DFT results

Calculations on HgZn2Te3 in Cc with hybrid DFT (HSE06) yield a unit cell volume (Z = 4) of 742.1 Å³.
Calculations on Ti3MoAl2 in Cmmm with EAM (force field) yield a unit cell volume of 420.1 Å³ and a number of formula units Z of 4.
Calculations on BiGa in Fm-3m with PET-OMAD-S (machine-learned potential) yield a unit cell volume (8 atoms) of 203.7 Å³.
With DFT (PBEsol), we obtain for Sr4MgZn3Ge4 in Imm2 a unit cell volume of 584.9 Å³ and a number of atoms in the cell of 24.
Calculations on rhombohedral MgLa₂HfO₆ in R-3 with hybrid DFT (HSE06) yield a unit cell volume (hexagonal axes) of 391.5 Å³ and a number of formula units Z of 3.
With SCAN, we obtain for Bi2CN2O2 in P-3m1 a unit cell volume (Z = 1) of 108.6 Å³ and a volume per atom of 15.51 Å³.
With MACE-MPA-0 (machine-learned potential), we obtain for monoclinic CoPtAl₂ in P2₁ a unit cell volume of 107.8 Å³, a number of formula units Z of 2 and a volume per atom of 13.48 Å³.
With DFT (PBEsol), we obtain for orthorhombic ZrTiSi₂ in Pmn2₁ a unit cell volume (8 atoms) of 127.4 Å³ and a volume per atom of 15.93 Å³.